CsRu(SO4)2 (space group C2/m, No. 12) | r2SCAN shifted to the HSE06 gap | index of refraction at 20° to the a-axis for a wavelength of 589 nm 1.71 | n at 589 nm along the indicatrix axis 13° from the crystallographic c axis 1.76 | refractive index along the b axis at 589 nm 1.87
PbMoCl6 (space group C2/c, No. 15) | r2SCAN+U+rVV10 shifted to the HSE06 gap | refractive index along the b axis at 589 nm 2.17 | index of refraction at 33° to the a-axis for a wavelength of 589 nm 2.41 | n at 589 nm along the indicatrix axis 35° from the crystallographic c axis 2.60
CsTlSO4 (space group Cmcm, No. 63) | r2SCAN shifted to the HSE06 gap | n_a(589 nm) 1.74 | refractive index along the b axis at 589 nm 1.76 | index of refraction for c-polarized light (589 nm) 1.76
Li5SbS4 (space group Immm) | r2SCAN shifted to the HSE06 gap | n_a(589 nm) 2.88 | refractive index along the b axis at 589 nm 2.94 | index of refraction for c-polarized light (589 nm) 2.76
SrCdGa4O8 (space group Imm2) | r2SCAN shifted to the HSE06 gap | n_a(589 nm) 1.84 | refractive index along the b axis at 589 nm 1.87 | index of refraction for c-polarized light (589 nm) 1.86
C18H16N6 (space group P21/c, No. 14) | r2SCAN+rVV10 shifted to the HSE06 gap | refractive index along the b axis at 589 nm 1.81 | n_a(589 nm) 1.81 | refractive index along c* at a wavelength of 589 nm 1.92
K3FeO3 (space group C2/m, No. 12) | r2SCAN+U shifted to the HSE06 gap | n at 589 nm along the indicatrix axis 33° from the crystallographic c axis 1.70 | refractive index along the b axis at 589 nm 1.78 | index of refraction at 45° to the a-axis for a wavelength of 589 nm 1.81
Sr2Pd(OH)8 (space group P21/c, No. 14) | r2SCAN shifted to the HSE06 gap | refractive index (589 nm, nearly ⊥ ab plane) 1.85 | refractive index along the b axis at 589 nm 1.86 | index of refraction at 4° to the a-axis for a wavelength of 589 nm 1.87
Ga2RuBr8 (space group C2/m, No. 12) | r2SCAN+rVV10 shifted to the HSE06 gap | refractive index along the b axis at 589 nm 1.97 | index of refraction at 26° to the a-axis for a wavelength of 589 nm 2.13 | n at 589 nm along the indicatrix axis 22° from the crystallographic c axis 2.22
ZnSc2GeO6 (space group R3, No. 146) | r2SCAN shifted to the HSE06 gap | RI at 589 nm (polarization ⊥ c) 2.03 | index of refraction for c-polarized light (589 nm) 1.99
MoO3Cl (space group P1) | r2SCAN+rVV10 shifted to the HSE06 gap | n at 589 nm along the indicatrix axis 43° from the crystallographic c axis 2.02 | index of refraction at 17° to the a-axis for a wavelength of 589 nm 2.21 | n(589 nm) at 11° from the b axis 2.39
Cs2Hg2UTe4 (space group P2/m) | r2SCAN+rVV10 shifted to the HSE06 gap | 589 nm index of refraction with vibration direction approximately normal to (100) 2.73 | refractive index along the b axis at 589 nm 3.40 | n at 589 nm along the indicatrix axis 4° from the crystallographic c axis 4.13
Ba2VO(PO4)2 (space group C2/c, No. 15) | r2SCAN+U shifted to the HSE06 gap | n at 589 nm along the indicatrix axis 6° from the crystallographic c axis 1.69 | 589 nm index of refraction with vibration direction approximately normal to (100) 1.69 | refractive index along the b axis at 589 nm 1.75
BaPu2Cl8 (space group P-1) | r2SCAN+rVV10 shifted to the HSE06 gap | index of refraction at 54° to the a-axis for a wavelength of 589 nm 1.86 | n(589 nm) at 38° from the b axis 1.89 | n at 589 nm along the indicatrix axis 32° from the crystallographic c axis 1.91
Ba2CaTc2N6 (space group C2/m) | r2SCAN shifted to the HSE06 gap | n at 589 nm along the indicatrix axis 14° from the crystallographic c axis 2.26 | refractive index along the b axis at 589 nm 2.68 | index of refraction at 18° to the a-axis for a wavelength of 589 nm 2.69
C16H18Cl2N2O10Pd (space group P-1, No. 2) | r2SCAN+rVV10 shifted to the HSE06 gap | n(589 nm) at 41° from the b axis 1.60 | index of refraction at 45° to the a-axis for a wavelength of 589 nm 1.82 | n at 589 nm along the indicatrix axis 40° from the crystallographic c axis 1.87